With LAK, we obtain for LaYAl2 (No. 38) a formation energy of -0.47 eV/atom. With r2SCAN meta-GGA, we obtain for Pd12PtAg3 (No. 123) a mean Bader charge (Pd) of -0.02 e, a mean Bader charge (Pt) of -0.19 e and a mean Bader charge (Ag) of 0.15 e. Calculations on N substituting for Se (N_Se) in In4Se3 (tetraindium triselenide) (No. 58) (at (0.35, 0.1, 0), Wyckoff 4g, synthesis conditions most conducive to this defect) with r²SCAN+rVV10 with HSE06 band edges yield a formation energy with Fermi level in mid gap of 1.57 eV. Calculations on Ti5In4Al (No. 123) with HSE06 hybrid DFT yield a density of states within about 0.2 eV of the Fermi level of 0.417 states/eV per atom. With DFT-LDA, we obtain for a (001)-oriented surface of HfTe3 (hafnium tritelluride) (No. 11) a surface energy of 0.14 J/m2. With r²SCAN+rVV10, we obtain for C6H8Cu2Mo3N6O10 (No. 2) an elastic constant (C11) of 45.1 GPa, an elastic constant (C12) of 17.3 GPa, an elastic constant (C13) of 28.6 GPa, an elastic constant (C22) of 45.7 GPa, an elastic constant (C23) of 25.9 GPa and an elastic constant (C33) of 60.1 GPa. Calculations on LaBiO2S (I4mm) with DFT (PBEsol) yield a formation energy of -2.09 eV/atom. With r2SCAN meta-GGA, we obtain for BaCuZn3 (No. 63) a states at the Fermi level of 0.59 per eV per atom.